Calculated properties

YNiIr₂Al₄ (space group R3̄m, no. 166)
functional: r2SCAN
electrons per atom (filled shells, Al 3p): 2.2
band centre from the Fermi level (filled shells, Al 3p): -4.15 eV